DFT results

We ran r²SCAN on tetragonal PdNb₂Ti₅ (space group I4/mmm) and found that its zz component of the Nb electric-field-gradient tensor in its principal axis system is 7.74 ×10²¹ V/m², its ηQ(Nb) is 0.07, its abs(CQ) for Nb is 59.9 MHz, its maximum niobium nuclear quadrupole resonance (NQR) frequency is 9.98 MHz, its zz component of the Pd electric-field-gradient tensor in its principal axis system is 0.87 ×10²¹ V/m² and its ηQ(Pd) is 0.00. We ran r²SCAN on rhombohedral SrSnI₆O₁₈ (space group R3̄) and found that its zz component of the I electric-field-gradient tensor in its principal axis system is -59.8 ×10²¹ V/m², its ηQ(I) is 0.48, its abs(CQ) for I is 994 MHz and its maximum iodine nuclear quadrupole resonance (NQR) frequency is 286 MHz. We ran r2SCAN+rVV10 on tetragonal Ca₂Ba₂Sb₂S (space group I4/mmm) and found that its zz component of the Ba electric-field-gradient tensor in its principal axis system is -7.68 ×10²¹ V/m², its ηQ(Ba) is 0.00, its abs(CQ) for Ba is 43.8 MHz, its maximum barium nuclear quadrupole resonance (NQR) frequency is 21.9 MHz, its zz component of the Ca electric-field-gradient tensor in its principal axis system is -5.11 ×10²¹ V/m² and its ηQ(Ca) is 0.12. When tetragonal Al₂ZnRh₄Mg (space group P4/mmm) is calculated with r²SCAN, the zz component of the Zn electric-field-gradient tensor in its principal axis system is 0.22 ×10²¹ V/m², the ηQ(Zn) is 0.00, the abs(CQ) for Zn is 0.639 MHz and the maximum zinc nuclear quadrupole resonance (NQR) frequency is 0.192 MHz. We ran r2SCAN+U+rVV10 on cubic FeNa₄Cl₆F (space group F4̄3m) and found that its zz component of the Cl electric-field-gradient tensor in its principal axis system is 11.8 ×10²¹ V/m², its ηQ(Cl) is 0.36, its abs(CQ) for Cl is 23.4 MHz, its maximum chlorine nuclear quadrupole resonance (NQR) frequency is 11.9 MHz and its zz component of the F electric-field-gradient tensor in its principal axis system is 0.00 ×10²¹ V/m². We ran r2SCAN+rVV10 on monoclinic Tl₂GeSe₂S (space group C2/m) and found that its zz component of the Ge electric-field-gradient tensor in its principal axis system is 5.23 ×10²¹ V/m², its ηQ(Ge) is 0.91, its abs(CQ) for Ge is 24.8 MHz, its maximum germanium nuclear quadrupole resonance (NQR) frequency is 3.84 MHz, its zz component of the S electric-field-gradient tensor in its principal axis system is -14.3 ×10²¹ V/m² and its ηQ(S) is 0.58. When monoclinic WYCa₂O₆ (space group P2₁/c) is calculated with r2SCAN+U, the zz component of the Ca electric-field-gradient tensor in its principal axis system is -3.04 ×10²¹ V/m², the ηQ(Ca) is 0.53, the abs(CQ) for Ca is 3.00 MHz, the maximum calcium nuclear quadrupole resonance (NQR) frequency is 0.623 MHz, the zz component of the Y electric-field-gradient tensor in its principal axis system is 4.83 ×10²¹ V/m² and the ηQ(Y) is 0.75. We ran r²SCAN on HfZr2C3 (space group C2/m) and found that its zz component of the Hf electric-field-gradient tensor in its principal axis system is 0.14 ×10²¹ V/m², its ηQ(Hf) is 0.01, its abs(CQ) for Hf is 11.1 MHz and its maximum hafnium nuclear quadrupole resonance (NQR) frequency is 2.38 MHz. We ran r²SCAN on orthorhombic SrSbO₂Te (space group Cmcm) and found that its zz component of the Sr electric-field-gradient tensor in its principal axis system is 1.62 ×10²¹ V/m², its ηQ(Sr) is 0.04, its abs(CQ) for Sr is 12.0 MHz, its maximum strontium nuclear quadrupole resonance (NQR) frequency is 2.00 MHz, its zz component of the Sb electric-field-gradient tensor in its principal axis system is -27.9 ×10²¹ V/m² and its ηQ(Sb) is 0.22. We ran r²SCAN on orthorhombic In₃ZnCa₂ (space group Pmm2) and found that its zz component of the Zn electric-field-gradient tensor in its principal axis system is 7.06 ×10²¹ V/m², its ηQ(Zn) is 0.08, its abs(CQ) for Zn is 20.8 MHz and its maximum zinc nuclear quadrupole resonance (NQR) frequency is 6.24 MHz. We ran r²SCAN on tetragonal Ga₂Rh₄FeMg (space group P4/mmm) and found that its zz component of the Mg electric-field-gradient tensor in its principal axis system is -0.06 ×10²¹ V/m², its ηQ(Mg) is 0.00, its abs(CQ) for Mg is 0.286 MHz, its maximum magnesium nuclear quadrupole resonance (NQR) frequency is 0.086 MHz, its zz component of the Fe electric-field-gradient tensor in its principal axis system is 0.78 ×10²¹ V/m² and its ηQ(Fe) is 0.00. When NbVCP (space group P-6m2) is calculated with r²SCAN, the zz component of the Nb electric-field-gradient tensor in its principal axis system is 1.58 ×10²¹ V/m², the ηQ(Nb) is 0.00, the abs(CQ) for Nb is 12.3 MHz, the maximum niobium nuclear quadrupole resonance (NQR) frequency is 2.04 MHz, the zz component of the V electric-field-gradient tensor in its principal axis system is 0.08 ×10²¹ V/m² and the ηQ(V) is 0.00. When orthorhombic In₄AuPdEu₂ (space group Amm2) is calculated with r²SCAN, the zz component of the Pd electric-field-gradient tensor in its principal axis system is 4.29 ×10²¹ V/m², the ηQ(Pd) is 0.61, the abs(CQ) for Pd is 68.5 MHz and the maximum palladium nuclear quadrupole resonance (NQR) frequency is 19.3 MHz. We ran r²SCAN on tetragonal Ga₂AuZr₂ (space group P4/mbm) and found that its zz component of the Zr electric-field-gradient tensor in its principal axis system is -7.66 ×10²¹ V/m², its ηQ(Zr) is 0.01, its abs(CQ) for Zr is 32.6 MHz, its maximum zirconium nuclear quadrupole resonance (NQR) frequency is 9.78 MHz, its zz component of the Ga electric-field-gradient tensor in its principal axis system is -6.18 ×10²¹ V/m² and its ηQ(Ga) is 0.15. We ran r2SCAN+rVV10 on rhombohedral ZnNa₂K₂As₂ (space group R3̄m) and found that its zz component of the K electric-field-gradient tensor in its principal axis system is 0.52 ×10²¹ V/m², its ηQ(K) is 0.00, its abs(CQ) for K is 0.752 MHz, its maximum potassium nuclear quadrupole resonance (NQR) frequency is 0.376 MHz, its zz component of the Na electric-field-gradient tensor in its principal axis system is 1.46 ×10²¹ V/m² and its ηQ(Na) is 0.00. When trigonal Mg₂RaAs₂ (space group P3̄m1) is calculated with r2SCAN+rVV10, the zz component of the As electric-field-gradient tensor in its principal axis system is -0.42 ×10²¹ V/m², the ηQ(As) is 0.00, the abs(CQ) for As is 3.14 MHz and the maximum arsenic nuclear quadrupole resonance (NQR) frequency is 1.57 MHz. We ran r²SCAN on monoclinic RuNi₆V₂ (space group C2/m) and found that its zz component of the V electric-field-gradient tensor in its principal axis system is 0.29 ×10²¹ V/m², its ηQ(V) is 0.69, its abs(CQ) for V is 0.366 MHz, its maximum vanadium nuclear quadrupole resonance (NQR) frequency is 0.075 MHz, its zz component of the Ru electric-field-gradient tensor in its principal axis system is -10.4 ×10²¹ V/m² and its ηQ(Ru) is 0.05. When orthorhombic Zn₆Au₅Rh (space group Immm) is calculated with r²SCAN, the zz component of the Rh electric-field-gradient tensor in its principal axis system is 0.78 ×10²¹ V/m². We ran r²SCAN on orthorhombic BiBaO₂I (space group Cmcm) and found that its zz component of the Ba electric-field-gradient tensor in its principal axis system is -4.59 ×10²¹ V/m², its ηQ(Ba) is 0.99, its abs(CQ) for Ba is 26.2 MHz, its maximum barium nuclear quadrupole resonance (NQR) frequency is 15.1 MHz, its zz component of the Bi electric-field-gradient tensor in its principal axis system is -31.5 ×10²¹ V/m² and its ηQ(Bi) is 0.49. We ran r²SCAN on orthorhombic VNbB₄ (space group Immm) and found that its zz component of the Nb electric-field-gradient tensor in its principal axis system is 3.39 ×10²¹ V/m², its ηQ(Nb) is 0.14, its abs(CQ) for Nb is 26.2 MHz, its maximum niobium nuclear quadrupole resonance (NQR) frequency is 4.37 MHz, its zz component of the V electric-field-gradient tensor in its principal axis system is 1.88 ×10²¹ V/m² and its ηQ(V) is 0.45. When hexagonal AlRh₃Zr₂ (space group P6₃/mmc) is calculated with r²SCAN, the zz component of the Al electric-field-gradient tensor in its principal axis system is -2.16 ×10²¹ V/m², the ηQ(Al) is 0.00, the abs(CQ) for Al is 7.67 MHz and the maximum aluminum nuclear quadrupole resonance (NQR) frequency is 2.30 MHz. When tetragonal InZn₃Sr₂Ge₄ (space group P4̄m2) is calculated with r²SCAN, the zz component of the Sr electric-field-gradient tensor in its principal axis system is 1.57 ×10²¹ V/m², the ηQ(Sr) is 0.44, the abs(CQ) for Sr is 11.6 MHz, the maximum strontium nuclear quadrupole resonance (NQR) frequency is 1.90 MHz, the zz component of the In electric-field-gradient tensor in its principal axis system is -6.21 ×10²¹ V/m² and the ηQ(In) is 0.00. When tetragonal PdFr₂I₂Cl₄ (space group I4/mmm) is calculated with r2SCAN+rVV10, the zz component of the Fr electric-field-gradient tensor in its principal axis system is 9.21 ×10²¹ V/m², the ηQ(Fr) is 0.00, the zz component of the I electric-field-gradient tensor in its principal axis system is 123 ×10²¹ V/m², the ηQ(I) is 0.00, the abs(CQ) for I is 2050 MHz and the maximum iodine nuclear quadrupole resonance (NQR) frequency is 615 MHz. When triclinic C₁₆H₁₄FeN₅O₃S (space group P1̄) is calculated with r2SCAN+rVV10, the zz component of the Fe electric-field-gradient tensor in its principal axis system is -4.77 ×10²¹ V/m², the ηQ(Fe) is 0.71, the zz component of the S electric-field-gradient tensor in its principal axis system is 17.8 ×10²¹ V/m², the ηQ(S) is 0.85, the abs(CQ) for S is 29.9 MHz and the maximum sulfur nuclear quadrupole resonance (NQR) frequency is 16.6 MHz.